SrZrBi (I4/mmm, No. 139), ISPIN = 1
functional: r2SCAN meta-GGA
mass per unit volume: 6.92 g/cc
cohesive energy: 3.88 eV per atom
D(E_F): 0.897 per eV per atom

IrIn2 (Fddd, No. 70)
functional: r2SCAN meta-GGA
mass per unit volume: 11.69 g/cc
energy above the convex hull of competing phases: 29 meV atom⁻¹
cohesive energy: 4.23 eV per atom
D(E_F): 0.49 per eV per atom